| formula | space group | case | method | remark | result | lab value |
|---|---|---|---|---|---|---|
| orthorhombic La2Ga3Al5 | Ibam | - | DFT (r2SCAN) | - | mean net atomic charge of La from Bader analysis 1.38 e; mean net atomic charge of Ga from Bader analysis -1.78 e; mean net atomic charge of Al from Bader analysis 0.52 e | - |
| tetragonal Na2CaP4O12 | P4/nbm | at a temperature of 300 K | DFT (r2SCAN) | - | frequency at 50% cumulative lattice thermal conductivity 74 1/cm | - |
| Fe12SiB5 | Immm | - | DFT (r2SCAN) | - | distance between nearest boron atoms 1.82 Å; shortest Fe–B bond length 2.08 Å; shortest Fe–Si bond length 2.39 Å | - |
| WS2(0001) on a GaSe(0001) [P6_3/mmc] substrate | - | - | r²SCAN+rVV10 | - | work of separation 0.251 J m⁻²; minimum atom–atom distance between film and substrate 3.52 Å; interface dipole potential 0.0482 eV | - |
| rhombohedral BiInF6 | R-3 | negative charge carriers (e⁻) | r²SCAN + SOC | - | Seebeck coefficient (1e+18 cm⁻³ doping, 300 K) -634 μV K⁻¹; Seebeck coefficient (1e+19 cm⁻³ doping, 300 K) -437 μV K⁻¹; Seebeck coefficient (1e+20 cm⁻³ doping, 300 K) -244 μV K⁻¹; Seebeck coefficient (1e+21 cm⁻³ doping, 300 K) -87 μV K⁻¹ | - |
| hexagonal CdS(11-20) with a Cu(111) overlayer | - | - | r²SCAN+rVV10 with HSE06 band edges | this method failed a lab check: a barrier's change between two metals on one substrate | Ec − EF at the interface 0.134 eV; EF − Ev at the interface 2.06 eV | Cu on CdS: Schottky barrier for electrons = 0.5 eV (300 K) |
| L10 NiPt | P4/mmm | Co dopant on a Ni site, 1 in every 16 substituted | PBEsol+DMFT | - | largest long-lived d-shell local moment in the paramagnetic state 1.295 Bohr magnetons; largest instantaneous d-shell magnetic moment 1.800 Bohr magnetons | - |
| orthorhombic K2AgSb | Cmcm | - | r²SCAN+rVV10 and r²SCAN | - | Fröhlich coupling constant α for electrons 1.19; polaronic binding energy of a conduction electron 18 meV; electron polaron mass 0.50 m₀; Fröhlich α (holes) 2.11; hole polaron binding energy 33 meV; hole polaron effective mass 2.3 m₀ | - |
| rhombohedral Zn4TeSe2S | R3m | - | hybrid DFT (HSE06) | - | average volume per atom 23.7 A^3/atom | - |
| Ba3CoO5 | I4/mcm | - | r²SCAN+U | - | elastic stiffness C11 112 GPa; elastic stiffness C12 48.2 GPa; elastic stiffness C13 63.8 GPa; elastic stiffness C33 129 GPa; elastic stiffness C44 50.2 GPa; elastic stiffness C66 37.7 GPa | - |
| cubic Sr6Ge2ON | Fm-3m | - | r²SCAN+rVV10 | - | ωp 2.32 eV; RMS Fermi velocity 3.16 ×10⁵ m/s; product of resistivity and mean free path 33.3 ×10⁻¹⁶ Ω m² | - |
| TiMnPd2 | I4/mmm | - | DFT (r2SCAN) | - | reflectance at 450 nm 52 %; reflectance at 550 nm 53 %; reflectance at 633 nm 51 %; reflectance at 650 nm 51 % | - |
| Ta8CoSi3 | P422 | - | OFR2 | - | average volume per atom 15.7 A^3/atom | - |
| hexagonal V5AlC2 | P-6m2 | - | WC | - | DOS near EF (about ±0.2 eV) 0.923 states/eV per atom | - |
| monoclinic AgNiPd2O6 | C2/m | - | r²SCAN+U | - | spin polarization of the current 100 % | - |
| SnHgZn2S4 | I-42m | -2% biaxial strain in the (001) plane | hybrid DFT (HSE06) | - | calculated minimum vertical band gap 2.183 eV; hole effective mass mh* harmonically averaged over directions 1.533 m₀; strain energy 3.410 meV per atom; avg. in-plane stress (+ = tension) -1.084 GPa | - |
| hexagonal AgAlO2 | P6_3/mmc | - | r²SCAN with HSE06 band edges | - | p-type limit of EF − EV -0.63 eV; n-type doping limit (E_CBM − EF) 0.56 eV | - |
| rhombohedral Ba2PrTaO6 | R-3 | - | DFT (r2SCAN) | - | average volume per atom 16.1 A^3/atom | - |
| orthorhombic BaSrGa4O8 | Imm2 | at a temperature of 600 K | DFT (r2SCAN) | - | cubic anharmonic force as a percentage of the harmonic force at classical thermal displacements 25; percentage contribution of four-phonon processes to the scattering of heat-carrying phonons 24; percentage of lattice thermal conductivity from wave-like tunnelling 39 | - |
| Ba2Mg12Sn7 | P-3 | - | DFT (r2SCAN) | - | electron DOS effective mass 1.4 m₀; effective density of states for electrons at room temperature 4.1e+19 cm⁻³; energy separation to the next conduction band 0.19 eV; effective mass of a hole (m*h) 0.30 m₀; density of states effective mass of holes 0.38 m₀; Nv at room temperature 5.9e+18 cm⁻³ | - |
| monoclinic RbKNa2I4 | P2/m | - | r²SCAN+rVV10 | - | electron DOS effective mass 0.31 m₀; effective density of states for electrons at room temperature 4.4e+18 cm⁻³; energy separation to the next conduction band 0.86 eV; effective mass of a hole (m*h) 2.5 m₀; density of states effective mass of holes 4.5 m₀; Nv at room temperature 2.4e+20 cm⁻³ | - |
| monoclinic Ti4NbZn | C2/m | - | DFT (r2SCAN) | - | elastic stiffness C11 196 GPa; elastic stiffness C12 94.1 GPa; elastic stiffness C13 69.1 GPa; elastic stiffness C22 140 GPa; elastic stiffness C23 119 GPa; elastic stiffness C33 186 GPa | - |
| cubic MgZrRhCu | F-43m | - | DFT (r2SCAN) | - | Zr 4d electron count per atom (filled states) 3.2; centroid of the occupied Zr 4d PDOS (EF = 0) -2.49 eV; Rh 4d electron count per atom (filled states) 8.5; centroid of the occupied Rh 4d PDOS (EF = 0) -2.68 eV; Cu 3d electron count per atom (filled states) 9.7; centroid of the occupied Cu 3d PDOS (EF = 0) -3.40 eV | - |
| orthorhombic LiCO2Br | Pmmn | - | r²SCAN+rVV10 | - | C 2p electron count per atom (filled states) 1.7; occupied C 2p band centre relative to the VBM -7.07 eV; O 2p electron count per atom (filled states) 4.5; occupied O 2p band centre relative to the VBM -5.64 eV; Br 4p electron count per atom (filled states) 5.8; occupied Br 4p band centre relative to the VBM -0.79 eV | - |